Simulation summary

Cd3 S1 Se2 [Cc, monoclinic]; HSE06+D3; bulk modulus calculated with the HSE06 hybrid functional 60 GPa; modulus of rigidity from HSE06 16 GPa; Young's modulus calculated with HSE06 44 GPa; average sound velocity 1.92 km/s; minimum shear modulus 8.6 GPa
chalcopyrite ZnSiAs₂; DFT-HSE06; bulk modulus calculated with the HSE06 hybrid functional 76 GPa; modulus of rigidity from HSE06 47 GPa; Young's modulus calculated with HSE06 118 GPa
HgCdPo2 [Pnma]; HSE06+D3; bulk modulus calculated with the HSE06 hybrid functional 27 GPa; modulus of rigidity from HSE06 10 GPa; Young's modulus calculated with HSE06 27 GPa; average sound velocity 1.21 km/s; minimum shear modulus 5.0 GPa